Calculated properties

r2SCAN meta-GGA predicts that BaNiSi2 [R-3m] has an E above hull of 41 meV per atom, an energy of cohesion of 4.54 eV atom⁻¹, a N(EF) of 0.42 per eV per atom, a band value of the electronic specific heat coefficient of 3.92 mJ/(mol K²) and a ρ of 5.09 g/cc.
r2SCAN meta-GGA gives Sc3GaO [Pm-3m] an E above hull of 0.0 meV per atom, an energy of cohesion of 5.19 eV atom⁻¹, a N(EF) of 0.58 per eV per atom, a band value of the electronic specific heat coefficient of 6.90 mJ/(mol K²) and a ρ of 4.49 g/cc.
r2SCAN meta-GGA gives EuCu3Se3 [R-3] an E above hull of 18 meV per atom, an energy of cohesion of 3.87 eV atom⁻¹, a N(EF) of 0.65 per eV per atom, a band value of the electronic specific heat coefficient of 10.64 mJ/(mol K²) and a ρ of 6.63 g/cc.
r2SCAN meta-GGA gives ScSi3 [Cmcm] an E above hull of 113 meV per atom, an energy of cohesion of 4.83 eV atom⁻¹, a N(EF) of 0.30 per eV per atom, a band value of the electronic specific heat coefficient of 2.80 mJ/(mol K²) and a ρ of 3.22 g/cc.
r2SCAN+U predicts that FeAs2O6 [C2/m] has a vibrational entropy S_vib at T = 50 K of 5.4 J/(mol K), a vibrational entropy S_vib at T = 100 K of 25.2 J/(mol K), a vibrational entropy S_vib at T = 200 K of 79.2 J/(mol K), a vibrational entropy S_vib at T = 298 K of 132.3 J/(mol K), a vibrational entropy S_vib at T = 600 K of 258.3 J/(mol K) and a vibrational entropy S_vib at T = 1000 K of 366.3 J/(mol K).
r2SCAN meta-GGA predicts that V7Al [Cmmm] has an E above hull of 43 meV per atom, an energy of cohesion of 4.63 eV atom⁻¹, a N(EF) of 1.16 per eV per atom, a band value of the electronic specific heat coefficient of 21.84 mJ/(mol K²) and a ρ of 5.89 g/cc.
r2SCAN meta-GGA predicts that Pd2CuAu2 [C2/m] has an E above hull of 42 meV per atom, an energy of cohesion of 3.88 eV atom⁻¹, a N(EF) of 0.32 per eV per atom, a band value of the electronic specific heat coefficient of 3.80 mJ/(mol K²), a ρ of 14.53 g/cc and a formation energy per atom including spin-orbit coupling of -0.099 eV atom⁻¹.
r2SCAN+rVV10 predicts that amorphous hafnium zirconium oxide (Hf0.55Zr0.45O2) (remark: a learned potential made the glass) has a vibrational entropy at 300 K of 2.36 k_B per atom and a zero-point vibrational energy (ZPVE) of 67.8 meV per atom.
PBEsol+DMFT gives V2ZrN [Cmmm] a γel of 12.788 mJ/(mol K²).
PBEsol+DMFT gives TiRu4NiAl2 [R-3m] a γel of 14.776 mJ/(mol K²).
r2SCAN meta-GGA gives LaRuSn2 [P21/m] an E above hull of 23 meV per atom, an energy of cohesion of 4.76 eV atom⁻¹, a N(EF) of 0.34 per eV per atom, a band value of the electronic specific heat coefficient of 3.24 mJ/(mol K²), a ρ of 7.87 g/cc and a formation energy per atom including spin-orbit coupling of -0.573 eV atom⁻¹.
r2SCAN meta-GGA predicts that Sr3Pd2Au2Ge4 [Immm] has an E above hull of 0.0 meV per atom, an energy of cohesion of 4.02 eV atom⁻¹, a N(EF) of 0.50 per eV per atom, a band value of the electronic specific heat coefficient of 13.0 mJ/(mol K²), a ρ of 7.70 g/cc and a formation energy per atom including spin-orbit coupling of -0.758 eV atom⁻¹.
r2SCAN+rVV10 predicts that amorphous P10Se77S13 (remark: a learned potential made the glass) has a vibrational entropy at 300 K of 4.96 k_B per atom and a zero-point vibrational energy (ZPVE) of 29.9 meV per atom.
r2SCAN meta-GGA gives PdAg4 [C2/m] an E above hull of 36 meV per atom, an energy of cohesion of 3.14 eV atom⁻¹, a N(EF) of 0.26 per eV per atom, a band value of the electronic specific heat coefficient of 3.10 mJ/(mol K²) and a ρ of 10.6 g/cc.
PBEsol+DMFT gives Ti3Pd3GeSi2 [P-62m] a γel of 13.869 mJ/(mol K²).
PBEsol+DMFT gives CoSn [P21/m] (on the lattice of AuSn) a γel of 25.10 mJ/(mol K²).